First-principles data

1. hexagonal Li6AsSb (P-6m2, #187): HSE06 unit cell volume 141.1 Å³, number of formula units Z 1
2. cubic BaF2: r2SCAN unit cell volume (12 atoms) 239.8 Å³
3. tetragonal Bi2Ti2SrO (P4/mmm, #123): r2SCAN unit cell volume (6 atoms) 139.1 Å³
4. ilmenite TiCdO3 (R-3, #148): r2SCAN unit cell volume (hexagonal axes, Z = 6) 354.3 Å³
5. MgZnSi (P63/mmc): LDA unit cell volume (Z = 2) 100.2 Å³, volume per atom 16.70 Å³
6. BaIrGaO6 (P312): r2SCAN unit cell volume 132.2 Å³, number of formula units Z 1, volume per atom 14.68 Å³
7. PbO (Aem2): r2SCAN unit cell volume (56 atoms) 1138 Å³
8. tetragonal Zr3GeO8 (I-42m, #121): PET-OMAD-S (machine-learned potential) unit cell volume (Z = 2) 260.4 Å³